Computed values

Formula & Symmetry & Functional & Remark & Result \\
\hline
La₄NiOS₆ & #186 & PET-OMat-S (machine-learned potential) & - & unit cell volume (Z = 2) 525.0 Å³ \\
tin monoxide (SnO) & #225 & DFT (PBEsol) & - & unit cell volume 128.0 Å³; number of atoms in the cell 8 \\
Ta₃VO₈ & #21 & DFT (PBE) & doubtful & unit cell volume 281.3 Å³; number of atoms in the cell 24 \\
ZrSnS₄ & #115 & DFT (PBEsol) & - & unit cell volume (24 atoms) 551.3 Å³; volume per atom 22.97 Å³ \\
GePb₂C₂ & #160 & vdW-DF & - & unit cell volume (hexagonal axes) 623.2 Å³; number of atoms in the cell 30 \\
CdGaSbS & #160 & DFT (PBEsol) & - & unit cell volume (hexagonal axes, 12 atoms) 319.5 Å³ \\
wurtzite ZnSe & P63mc & DFT (LDA) & - & unit cell volume (4 atoms) 87.31 Å³ \\
eta-manganese(II) nitride & #139 & DFT (PBEsol) & not the ground state & unit cell volume (10 atoms) 92.49 Å³ \\